First-principles data

[r²SCAN] SnCa3Te5 (I-4m2): unit cell volume = 644.4 Å³, number of formula units Z = 2, volume per atom = 35.80 Å³
[PET-MAD-S 1.6 (machine-learned potential)] RhYGe3 (I4mm): cell volume V = 188.3 Å³, number of atoms in the cell = 10, volume per atom = 18.83 Å³
[PBEsol] Ni2Si (Pmmn): volume of the unit cell (6 atoms) = 64.43 Å³
[r²SCAN+rVV10] NaOH·2H2O (Cm): volume of the conventional unit cell = 162.0 Å³, number of atoms in the cell = 18, volume per atom = 9.000 Å³
[r²SCAN] OsCuYb2O6 (C2/m): cell volume V (Z = 2) = 238.8 Å³
[PBEsol] MoHfN2 (P-6m2): unit cell volume = 49.35 Å³, number of atoms in the cell = 4
[vdW-DF2] Sn4Pd3 (R-3m): cell volume V (hexagonal axes) = 516.8 Å³, number of atoms in the cell = 21
[r²SCAN] IrY2CaO6 (P2_1/c): cell volume V = 252.6 Å³, number of atoms in the cell = 20
[MACE-MPA-0+D3(BJ) (machine-learned potential)] YOCl (R-3m): cell volume V (hexagonal axes) = 356.2 Å³, number of atoms in the cell = 18
[PBE] Ti2N2O (Cmc2_1): volume of the conventional unit cell = 334.0 Å³, number of atoms in the cell = 20
[r²SCAN] La2CN3I (Cmmm): cell volume = 553.8 Å³, number of atoms in the cell = 28
[PBEsol] wurtzite InAs (P6_3mc): unit cell volume = 112.2 Å³, number of atoms in the cell = 4
[SevenNet-l3i5 (machine-learned potential)] RbHS (Cmcm): cell volume V = 332.1 Å³, number of formula units Z = 4
[r²SCAN] MgGePAs (I212121): unit cell volume (16 atoms) = 372.1 Å³
[PET-OMat-S (machine-learned potential)] WPbNa6O8 (P2): volume of the conventional unit cell (Z = 1) = 211.0 Å³
[SCAN] ZnMoZrHf (P4mm): cell volume (4 atoms) = 72.59 Å³, volume per atom = 18.15 Å³